Within r²SCAN, Ca3Au5Zn6 (Pmmn) is found to have an energy above hull of 0.0 meV/atom, a cohesive energy of 2.85 eV/atom, a states at Fermi level of 0.37 per eV per atom, an unenhanced Sommerfeld coefficient of 12.2 mJ/(mol K²), a density of 9.24 g/cm³ and a formation energy with spin-orbit coupling of -0.566 eV/atom.
Within r²SCAN, Ni9Ga2As (P4/mmm) is found to have an energy above hull of 14 meV/atom, a cohesive energy of 4.45 eV/atom, a states at Fermi level of 0.48 per eV per atom, an unenhanced Sommerfeld coefficient of 13.4 mJ/(mol K²) and a density of 9.27 g/cm³.
BaAgZnIn2 (Imm2) was studied in r²SCAN, where its energy above hull equals 57 meV/atom, its cohesive energy equals 2.60 eV/atom, its states at Fermi level equals 0.62 per eV per atom, its unenhanced Sommerfeld coefficient equals 7.30 mJ/(mol K²) and its density equals 6.82 g/cm³.
Sc4MgCu5 (P4/mmm) was studied in r²SCAN, where its energy above hull equals 20 meV/atom, its cohesive energy equals 3.96 eV/atom, its states at Fermi level equals 0.62 per eV per atom, its unenhanced Sommerfeld coefficient equals 14.5 mJ/(mol K²) and its density equals 5.20 g/cm³.
Within r²SCAN, Y2CoGa4Ge2 (I4/mmm) is found to have an energy above hull of 0.0 meV/atom, a cohesive energy of 4.16 eV/atom, a states at Fermi level of 0.22 per eV per atom, an unenhanced Sommerfeld coefficient of 4.68 mJ/(mol K²) and a density of 6.62 g/cm³.
Within r²SCAN+rVV10, Y4Sb3P (Cmmm) is found to have an energy above hull of 45 meV/atom, a cohesive energy of 5.14 eV/atom, a states at Fermi level of 0.12 per eV per atom, an unenhanced Sommerfeld coefficient of 2.24 mJ/(mol K²), a density of 5.62 g/cm³ and a formation energy with spin-orbit coupling of -1.482 eV/atom.
HfPd7Ga2 (I4/mmm) was studied in r²SCAN, where its energy above hull equals 52 meV/atom, its cohesive energy equals 4.76 eV/atom, its states at Fermi level equals 0.35 per eV per atom, its unenhanced Sommerfeld coefficient equals 8.2 mJ/(mol K²), its density equals 10.97 g/cm³ and its formation energy with spin-orbit coupling equals -0.684 eV/atom.
YTa2Si2 (I4/mmm) was studied in r²SCAN, where its energy above hull equals 56 meV/atom, its cohesive energy equals 6.56 eV/atom, its states at Fermi level equals 0.31 per eV per atom, its unenhanced Sommerfeld coefficient equals 3.70 mJ/(mol K²), its density equals 9.01 g/cm³ and its formation energy with spin-orbit coupling equals -0.686 eV/atom.
SrPd4Si2 (P4_2/mnm) was studied in r²SCAN, where its energy above hull equals 45 meV/atom, its cohesive energy equals 4.64 eV/atom, its states at Fermi level equals 0.52 per eV per atom, its unenhanced Sommerfeld coefficient equals 8.54 mJ/(mol K²) and its density equals 7.96 g/cm³.
La4PN2 (Cmcm) was studied in r²SCAN, where its energy above hull equals 58 meV/atom, its cohesive energy equals 5.46 eV/atom, its states at Fermi level equals 0.48 per eV per atom, its unenhanced Sommerfeld coefficient equals 7.98 mJ/(mol K²) and its density equals 6.50 g/cm³.
CaRhPdSn (F-43m) was studied in r²SCAN, where its energy above hull equals 109 meV/atom, its cohesive energy equals 4.32 eV/atom, its states at Fermi level equals 0.67 per eV per atom, its unenhanced Sommerfeld coefficient equals 6.28 mJ/(mol K²), its density equals 8.38 g/cm³ and its formation energy with spin-orbit coupling equals -0.590 eV/atom.
Within r²SCAN+rVV10, Ba2BiZnS5 (Cmc2_1) is found to have an energy above hull of 95 meV/atom, a cohesive energy of 4.05 eV/atom, a states at Fermi level of 0.56 per eV per atom, an unenhanced Sommerfeld coefficient of 11.97 mJ/(mol K²), a density of 5.04 g/cm³ and a formation energy with spin-orbit coupling of -1.342 eV/atom.
Ag2NiPO4 (Pmn2_1) was studied in r²SCAN+U, where its energy above hull equals 183 meV/atom, its states at Fermi level equals 0.09 per eV per atom, its unenhanced Sommerfeld coefficient equals 1.76 mJ/(mol K²) and its density equals 5.86 g/cm³.
Within r²SCAN, Mg4Pd2Cu (R-3m) is found to have an energy above hull of 60 meV/atom, a cohesive energy of 3.11 eV/atom, a states at Fermi level of 0.37 per eV per atom, an unenhanced Sommerfeld coefficient of 6.16 mJ/(mol K²) and a density of 5.08 g/cm³.
Within r²SCAN, Y14ScMg (Amm2) is found to have an energy above hull of 66 meV/atom, a cohesive energy of 3.91 eV/atom, a states at Fermi level of 0.84 per eV per atom, an unenhanced Sommerfeld coefficient of 31.7 mJ/(mol K²) and a density of 4.21 g/cm³.
Within r²SCAN, Ni2TiGa (P6_3/mmc) is found to have an energy above hull of 34 meV/atom, a cohesive energy of 4.73 eV/atom, a states at Fermi level of 0.64 per eV per atom, an unenhanced Sommerfeld coefficient of 6.00 mJ/(mol K²) and a density of 7.50 g/cm³.